DFT results

When YHf₃ [P6₃/mmc] is calculated with r²SCAN, the states at the Fermi level per eV per atom of its element (Y 4d) is 0.41 and the states at the Fermi level per eV per atom of its element (Hf 5d) is 0.74.

When half-Heusler MnIrSb [F-43m] is calculated with r²SCAN, the states at the Fermi level per eV per atom of its element (Mn 3d) is 0.49, the states at the Fermi level per eV per atom of its element (Ir 5d) is 0.53, the states at the Fermi level per eV per atom of its element (Sb 5s) is 0.039 and the states at the Fermi level per eV per atom of its element (Sb 5p) is 0.32.

We ran r²SCAN on Y₂Mn₂Cu₁₅ [R-3m] and found that its states at the Fermi level per eV per atom of its element (Y 4d) is 0.92, its states at the Fermi level per eV per atom of its element (Mn 3d) is 0.47 and its states at the Fermi level per eV per atom of its element (Cu 3d) is 0.11.

When Sr₃MgSn₃ [C2/m] is calculated with r²SCAN, the states at the Fermi level per eV per atom of its element (Sr 4d) is 0.26, the states at the Fermi level per eV per atom of its element (Sn 5s) is 0.021 and the states at the Fermi level per eV per atom of its element (Sn 5p) is 0.16.

We ran r²SCAN on LaSc₂Zn₃ [P4/mmm] and found that its states at the Fermi level per eV per atom of its element (La 5d) is 1.46, its states at the Fermi level per eV per atom of its element (La 4f) is 0.14, its states at the Fermi level per eV per atom of its element (Sc 3d) is 1.16 and its states at the Fermi level per eV per atom of its element (Zn 3d) is 0.018.

We ran r²SCAN on MgAu₁₂Zn₆ [R-3] and found that its states at the Fermi level per eV per atom of its element (Au 5d) is 0.075 and its states at the Fermi level per eV per atom of its element (Zn 3d) is 0.005.

When Cu5Au2Zn5 [C2/m] is calculated with r²SCAN, the states at the Fermi level per eV per atom of its element (Cu 3d) is 0.079, the states at the Fermi level per eV per atom of its element (Au 5d) is 0.061 and the states at the Fermi level per eV per atom of its element (Zn 3d) is 0.006.

We ran r²SCAN on PtZnAl₂ [Cmcm] and found that its states at the Fermi level per eV per atom of its element (Pt 5d) is 0.13, its states at the Fermi level per eV per atom of its element (Zn 3d) is 0.009 and its states at the Fermi level per eV per atom of its element (Al 3p) is 0.23.

When ScNiIrSn [F-43m] is calculated with r²SCAN, the states at the Fermi level per eV per atom of its element (Sc 3d) is 0.25, the states at the Fermi level per eV per atom of its element (Ni 3d) is 0.70, the states at the Fermi level per eV per atom of its element (Ir 5d) is 0.46, the states at the Fermi level per eV per atom of its element (Sn 5s) is 0.038 and the states at the Fermi level per eV per atom of its element (Sn 5p) is 0.22.

When Cu₃Ag [C2/c] is calculated with r²SCAN, the states at the Fermi level per eV per atom of its element (Cu 3d) is 0.094 and the states at the Fermi level per eV per atom of its element (Ag 4d) is 0.050.

We ran r²SCAN on Na3MnV2Se6 [C2/m] and found that its states at the Fermi level per eV per atom of its element (Mn 3d) is 0.20, its states at the Fermi level per eV per atom of its element (V 3d) is 0.82 and its states at the Fermi level per eV per atom of its element (Se 4p) is 0.21.

When ScRh₂Al [Fm-3m] is calculated with r²SCAN, the states at the Fermi level per eV per atom of its element (Sc 3d) is 0.15, the states at the Fermi level per eV per atom of its element (Rh 4d) is 0.073 and the states at the Fermi level per eV per atom of its element (Al 3p) is 0.13.

We ran r²SCAN on ordered Mg₀.₅Zn₀.₅Ga₂ [P-1] and found that its states at the Fermi level per eV per atom of its element (Zn 3d) is 0.012, its states at the Fermi level per eV per atom of its element (Ga 4s) is 0.067 and its states at the Fermi level per eV per atom of its element (Ga 4p) is 0.24.

When NiRu₂B₂ [P4/mbm] is calculated with r²SCAN, the states at the Fermi level per eV per atom of its element (Ni 3d) is 0.94, the states at the Fermi level per eV per atom of its element (Ru 4d) is 0.92 and the states at the Fermi level per eV per atom of its element (B 2p) is 0.093.

When HfTiPd [P4/nmm] is calculated with r²SCAN, the states at the Fermi level per eV per atom of its element (Hf 5d) is 0.57, the states at the Fermi level per eV per atom of its element (Ti 3d) is 0.69 and the states at the Fermi level per eV per atom of its element (Pd 4d) is 0.21.

We ran r²SCAN on MgFeRhPd [F-43m] and found that its states at the Fermi level per eV per atom of its element (Fe 3d) is 1.14, its states at the Fermi level per eV per atom of its element (Rh 4d) is 0.54 and its states at the Fermi level per eV per atom of its element (Pd 4d) is 0.41.

We ran r²SCAN on Hf6PtAl2 [P-62m] and found that its states at the Fermi level per eV per atom of its element (Hf 5d) is 0.83, its states at the Fermi level per eV per atom of its element (Pt 5d) is 0.15 and its states at the Fermi level per eV per atom of its element (Al 3p) is 0.23.

When RaGdB₁₂ [P4/mmm] is calculated with r²SCAN, the states at the Fermi level per eV per atom of its element (Ra 6d) is 0.099, the states at the Fermi level per eV per atom of its element (Gd 5d) is 0.37, the states at the Fermi level per eV per atom of its element (Gd 4f) is 0.19 and the states at the Fermi level per eV per atom of its element (B 2p) is 0.042.

We ran r²SCAN on Y₂CoNi₃ [R-3m] and found that its states at the Fermi level per eV per atom of its element (Y 4d) is 0.36, its states at the Fermi level per eV per atom of its element (Ni 3d) is 0.37 and its states at the Fermi level per eV per atom of its element (Co 3d) is 0.71.

When Ho₅Zr₃Ni₁₆As₁₂ [P-62m] is calculated with r²SCAN, the states at the Fermi level per eV per atom of its element (Ho 5d) is 0.30, the states at the Fermi level per eV per atom of its element (Zr 4d) is 0.68, the states at the Fermi level per eV per atom of its element (Ni 3d) is 0.64, the states at the Fermi level per eV per atom of its element (As 4s) is 0.013 and the states at the Fermi level per eV per atom of its element (As 4p) is 0.26.

We ran r²SCAN on Mg₃Pd₄In₄ [Immm] and found that its states at the Fermi level per eV per atom of its element (Pd 4d) is 0.18, its states at the Fermi level per eV per atom of its element (In 5s) is 0.12 and its states at the Fermi level per eV per atom of its element (In 5p) is 0.45.

When Ba3Zn8Al3 [Immm] is calculated with r²SCAN, the states at the Fermi level per eV per atom of its element (Ba 5d) is 0.95, the states at the Fermi level per eV per atom of its element (Zn 3d) is 0.008 and the states at the Fermi level per eV per atom of its element (Al 3p) is 0.34.

We ran r²SCAN on TiPdIn [Cmcm] and found that its states at the Fermi level per eV per atom of its element (Ti 3d) is 0.99, its states at the Fermi level per eV per atom of its element (Pd 4d) is 0.24, its states at the Fermi level per eV per atom of its element (In 5s) is 0.028 and its states at the Fermi level per eV per atom of its element (In 5p) is 0.23.

We ran r²SCAN on Cr3GaCN [P-3m1] and found that its states at the Fermi level per eV per atom of its element (Cr 3d) is 0.71, its states at the Fermi level per eV per atom of its element (Ga 4s) is 0.033, its states at the Fermi level per eV per atom of its element (Ga 4p) is 0.13, its states at the Fermi level per eV per atom of its element (C 2p) is 0.22 and its states at the Fermi level per eV per atom of its element (N 2p) is 0.044.

When LaNi2In2 [C2/m] is calculated with r²SCAN, the states at the Fermi level per eV per atom of its element (La 5d) is 0.64, the states at the Fermi level per eV per atom of its element (La 4f) is 0.079, the states at the Fermi level per eV per atom of its element (Ni 3d) is 0.54, the states at the Fermi level per eV per atom of its element (In 5s) is 0.047 and the states at the Fermi level per eV per atom of its element (In 5p) is 0.35.

When Ca₅Bi₃O [I4/mcm] is calculated with r²SCAN+rVV10, the states at the Fermi level per eV per atom of its element (Ca 3d) is 0.17, the states at the Fermi level per eV per atom of its element (Bi 6s) is 0.015, the states at the Fermi level per eV per atom of its element (Bi 6p) is 0.57 and the states at the Fermi level per eV per atom of its element (O 2p) is 0.019.

We ran r²SCAN on MgPd₁₂Bi₃ [P4/mmm] and found that its states at the Fermi level per eV per atom of its element (Pd 4d) is 0.19, its states at the Fermi level per eV per atom of its element (Bi 6s) is 0.025 and its states at the Fermi level per eV per atom of its element (Bi 6p) is 0.37.

We ran r²SCAN on PrSn₂ [Cmmm] and found that its states at the Fermi level per eV per atom of its element (Pr 5d) is 0.44, its states at the Fermi level per eV per atom of its element (Sn 5s) is 0.034 and its states at the Fermi level per eV per atom of its element (Sn 5p) is 0.33.

When Sc3MgAl2 [P4/mmm] is calculated with r²SCAN, the states at the Fermi level per eV per atom of its element (Sc 3d) is 0.88 and the states at the Fermi level per eV per atom of its element (Al 3p) is 0.18.

We ran r²SCAN+rVV10 on La₂GaP [Cmcm] and found that its states at the Fermi level per eV per atom of its element (La 5d) is 0.77, its states at the Fermi level per eV per atom of its element (La 4f) is 0.050, its states at the Fermi level per eV per atom of its element (Ga 4s) is 0.008, its states at the Fermi level per eV per atom of its element (Ga 4p) is 0.45 and its states at the Fermi level per eV per atom of its element (P 3p) is 0.081.

When RhTi₂Se₆ [C2/m] is calculated with r²SCAN+rVV10, the states at the Fermi level per eV per atom of its element (Rh 4d) is 0.26, the states at the Fermi level per eV per atom of its element (Ti 3d) is 0.14 and the states at the Fermi level per eV per atom of its element (Se 4p) is 0.26.

When Hf2Ni9Al [P4/mmm] is calculated with r²SCAN, the states at the Fermi level per eV per atom of its element (Hf 5d) is 0.085, the states at the Fermi level per eV per atom of its element (Ni 3d) is 0.44 and the states at the Fermi level per eV per atom of its element (Al 3p) is 0.069.